crystal & space group & theory & remark & bulk over shear modulus & longitudinal sound speed [km/s] & transverse sound speed [km/s] & mean sound speed [km/s] & Debye temperature [K] & minimum lattice thermal conductivity [W/(m K)] \\
\hline
RhV2S4 (rhodium vanadium sulfide) & C2/m, monoclinic & r2SCAN meta-GGA & metallic, and in good metals electrons carry most of the heat & 1.57 & 5.96 & 3.50 & 3.88 & 458 & 1.1 \\